Computed values

| crystal | space group | system | functional | result |
|---|---|---|---|---|
| rhombohedral ordered CdTe₀.₂₅Se₀.₇₅ | R3m, #160 | Co_Cd center, Wyckoff 3a (0, 0, 0), at the chemical potential limit that most favors the defect | r²SCAN+rVV10 with HSE06 band edges | E_f(q = +1, E_F = E_VBM) 0.24 eV; E_f(q = 0, E_F = E_VBM) 0.15 eV; E_f(q = -1, E_F = E_VBM) 1.48 eV |
| rhombohedral Sc₂SiSe | R3̄m, #166 | - | hybrid DFT (HSE06) | electronic density of states near the Fermi level (within about 0.2 eV) 0.133 states/eV per atom |